Q: What does DFT (r2SCAN) give for Co9GeSi2 [Pmmn]?
A: The net moment is 1.09 μB/atom.

Task: estimate the PBE0 result for the C_O defect in tetragonal rutile stannic oxide.
Answer: transition level above valence band (+2/-1) 2.91 eV

Q: What does DFT (r2SCAN) give for rhombohedral ZnIrF₆ [R3̄]?
A: The bulk modulus is 39 GPa.

Task: estimate the r²SCAN+rVV10 result for tetragonal ordered PbTe₀.₈Se₀.₂ [I4/mmm].
Answer: mean Bader basin volume (Pb) 27.4 Å³, mean Bader basin volume (Te) 40.0 Å³ and mean Bader basin volume (Se) 35.1 Å³

Task: estimate the DFT (r2SCAN) result for monoclinic Ag₂RuF₈(100) surface [C2/m] (outermost layer F, subsurface Ag).
Answer: tensile surface stress averaged over directions 0.6 N/m

Q: What does DFT (r2SCAN) give for orthorhombic La₂PtCu₃ [Pmm2]?
A: The shear modulus is 15.0 GPa, the Young's modulus is 42.6 GPa, the Poisson ratio is 0.41, the density is 8.68 g/cm³, the hydrostatic bulk modulus is 80.8 GPa and the universal anisotropy index is 1.4.

Task: estimate the r²SCAN+rVV10 result for monoclinic Li₃ScPu₂Te₆ [C2/m].
Answer: field gradient Vzz (Sc) -0.44 ×10²¹ V/m², field gradient's asymmetry (Sc) 0.04, quadrupole coupling size (Sc) 2.32 MHz and highest NQR line (Sc) 0.497 MHz

Q: What does DFT (r2SCAN) give for orthorhombic BaHf₂CuAs₄ [Cmcm]?
A: The mean interband ε2 from 800 to 2500 nm is 13.

Task: estimate the r²SCAN+rVV10 result for C16H8F6O6S2 [P-1].
Answer: hole mass (along a) 1.1 m_e

Task: estimate the r²SCAN+rVV10 result for BaCuScTe2Se [Cmcm] (at 300 K).
Answer: lattice thermal conductivity (a) 3.1 W/(m K), lattice thermal conductivity (b) 1.7 W/(m K) and lattice thermal conductivity (c) 2.5 W/(m K)

Task: estimate the DFT (r2SCAN) result for tetragonal HfVSi [I4/mmm].
Answer: elastic constant (C11) 196 GPa, elastic constant (C12) 168 GPa, elastic constant (C13) 76.1 GPa, elastic constant (C33) 320 GPa, elastic constant (C44) 114 GPa and elastic constant (C66) 169 GPa

Q: What does r²SCAN+rVV10 give for monoclinic BaSnSiSe₄ [P2₁/m]?
A: The energy above hull is 28 meV/atom, the cohesive energy is 4.12 eV/atom, the density is 4.98 g/cm³ and the formation energy with spin-orbit coupling is -1.070 eV/atom.

Q: What does DFT (PBE) give for hexagonal TmMn₆GaGe₅ [P6mm]?
A: The volume is 14.5 Å³/atom.

Task: estimate the hybrid DFT (HSE06) result for the V_Si defect in monoclinic Cd₂Si₂AsP₃ [C2] (remark: further charges may be stable).
Answer: transition level above valence band (-2/-4) 1.72 eV and transition level below conduction band (-2/-4) 0.19 eV

Task: estimate the DFT (r2SCAN) result for hexagonal HfNiPdAl [P6₃mc].
Answer: mean Bader basin volume (Hf) 13.7 Å³, mean Bader basin volume (Ni) 17.9 Å³, mean Bader basin volume (Pd) 22.5 Å³ and mean Bader basin volume (Al) 8.1 Å³

Task: estimate the DFT (r2SCAN) result for tetragonal LaRhIrSnP [P4/nmm].
Answer: unscreened plasma energy of free electrons 3.78 eV, least unscreened plasma energy over polarisations 3.04 eV, lowest plasmon 16.37 eV, sunlight absorbed by an opaque piece 50 %, daylight through a 10 nm film 32 % and width of hyperbolic range 0.00 eV

Task: estimate the DFT (r2SCAN) result for Li2InGaSe4 [I-4] (+1% uniaxial strain along [001]).
Answer: lowest optical phonon at the zone centre (negative if imaginary) 69.49 cm⁻¹, mean electronic relative permittivity 5.348, long-wavelength refractive index (mean over directions) 2.312 and birefringence (extraordinary less ordinary index) 0.090

Q: What does r²SCAN+rVV10 give for In–Zn–O glass (38.1 at.% In, 2.4 at.% Zn and 59.5 at.% O) (remark: a learned potential made the glass)?
A: The Cahill-Pohl minimum thermal conductivity at 300 K is 0.87 W/(m K), the Cahill-Pohl minimum thermal conductivity at high temperature is 0.97 W/(m K), the longitudinal speed of sound is 4.92 km/s and the transverse speed of sound is 2.45 km/s.

Q: What does DFT (r2SCAN) give for BaLa2F8 [C2/m]?
A: The hole mass (at 12° from c) is 1.3 m_e and the hole mass (at 12° from the normal to the bc plane) is 8.1 m_e.

Task: estimate the DFT (r2SCAN) result for orthorhombic La₃SnTe₂ [Immm].
Answer: resistivity rise at 300 K 0.35 % per K, resistivity at 77 K 5.4 μΩ cm, resistivity of 8nm wire along best of three axes at 300 K 46 μΩ cm, current weighted mean free path at 300 K 11 nm, Drude lifetime at 300 K 17 fs and electronic thermal conductivity by Wiedemann Franz at 300 K 26 W/(m K)

Task: estimate the r²SCAN+rVV10 result for hexagonal BaAgBi [P6̄m2].
Answer: reflectance (450 nm) 38 %, reflectance (550 nm) 49 %, reflectance (633 nm) 51 % and reflectance (650 nm) 50 %

Q: What does DFT (r2SCAN) give for cubic HfFeIrTl [F4̄3m]?
A: The lowest optical phonon at the zone centre (negative if imaginary) is 140.2 cm⁻¹.

Q: What does DFT (r2SCAN) give for Sc4ZrN4 [I4/m]?
A: The nearest neighbours (Sc–N) is 2.16 Å and the nearest neighbours (Zr–N) is 2.25 Å.

Task: estimate the r²SCAN + spin-orbit coupling result for holes in monoclinic BiGa₂BO₆ [C2/c].
Answer: highest power factor over relaxation time (300 K) 9.6 ×10¹⁰ W/(m K² s), highest power factor over relaxation time (600 K) 16 ×10¹⁰ W/(m K² s) and highest power factor over relaxation time (900 K) 18 ×10¹⁰ W/(m K² s)